Computed values

According to GGA-PBEsol, rhombohedral TiNi₃ intermetallic [R-3m, No. 166] has a unit cell volume (hexagonal axes) of 404.8 Å³, a number of atoms in the cell of 36 and a volume per atom of 11.25 Å³.